First-principles data

1. Tm4Os7Ge6 [Im-3m, no. 229]: DFT-r2SCAN total moment (4f moments not included) 0.97 μB per formula unit, magnetic polarization J with 4f moments omitted 0.040 T, percent spin polarization at the Fermi level excluding 4f moments -18
2. rock-salt CdO(100)/tetragonal BaHI(001) stack: r²SCAN+rVV10 with HSE06 band edges hole barrier from the film into the substrate 0.81 eV, electron barrier from the substrate into the film -1.81 eV
3. LT-zirconium molybdate, free carriers (electrons): r²SCAN + SOC Seebeck coefficient S at T = 300 K and doping concentration 1e+18 cm⁻³ -490 μV K⁻¹, Seebeck coefficient S at T = 300 K and doping concentration 1e+19 cm⁻³ -294 μV K⁻¹, Seebeck coefficient S at T = 300 K and doping concentration 1e+20 cm⁻³ -121 μV K⁻¹, Seebeck coefficient S at T = 300 K and doping concentration 1e+21 cm⁻³ -29 μV K⁻¹
4. barium diselenide [C2/c, no. 15]: DFT-HSE06 computed VBM–CBM gap 1.64 eV
5. tungsten ditelluride [R3m, no. 160]: r²SCAN+rVV10 convex hull distance ΔE_hull 35 meV atom⁻¹, cohesive energy (E_coh) 4.55 eV per atom, crystal density 9.38 g/cm^3, ΔEf with SOC -0.049 eV per atom; vs observed: WTe2 (Pmn21): formation enthalpy -38 kJ/mol (single crystal, 298.15 K, fluorine combustion calorimetry); WTe2 (orthorhombic, Pmn21): density 9.43 g/cm³ (298 K)
6. indium sulfide iodide [P21/c, no. 14]: DFT-HSE06 static k value 9.8
7. K2Zn(SO4)2 [P21/c]: DFT-r2SCAN computed lowest direct bandgap 5.50 eV
8. Cu2SO4 [C2/c]: DFT-r2SCAN average Bader charge of Cu 0.74 e, average Bader charge of S 4.02 e, average Bader charge of O -1.37 e